Computed values

formula; symmetry; functional; plasma frequency [eV]; rms Fermi velocity [×10⁵ m/s]; resistivity times mean free path [×10⁻¹⁶ Ω m²]; lowest plasma frequency [eV]; highest plasma frequency [eV]; resistivity times mean free path along best axis [×10⁻¹⁶ Ω m²]
Ho3Ir3Ga8; Immm; DFT (r2SCAN); 2.92; 3.63; 23.1; 2.20; 3.24; 19.1
rubidium thallium chloride Rb2Tl2Cl5; Ima2, #46; r2SCAN+rVV10; 1.87; 6.53; 92.9; 0.56; 2.39; 59.6
intermetallic La3Ni2Zn9; Immm, #71; DFT (r2SCAN); 3.35; 3.82; 18.3; 2.78; 3.99; 13.9
yttrium platinum silicide Y2PtSi3; Imm2, #44; DFT (r2SCAN); 3.74; 5.23; 20.0; 3.45; 4.19; 16.4
AuBaGaPdSn; P4/nmm, #129; DFT (r2SCAN); 4.40; 7.09; 18.9; 2.19; 5.17; 14.1
intermetallic MgMnPd14; P4/mmm, #123; DFT (r2SCAN); 4.80; 3.64; 9.61; 4.24; 5.06; 8.84
strontium nickel zinc phosphide Sr3Ni2Zn2P4; P-3m1, #164; DFT (r2SCAN); 3.10; 4.42; 26.9; 0.11; 3.80; 17.9
FePdPtAg; P4mm; DFT (r2SCAN); 6.08; 6.69; 11.1; 5.95; 6.35; 10.4
intermetallic V4Ru5In; P4/mmm, #123; DFT (r2SCAN); 3.24; 2.57; 14.0; 1.41; 3.84; 10.2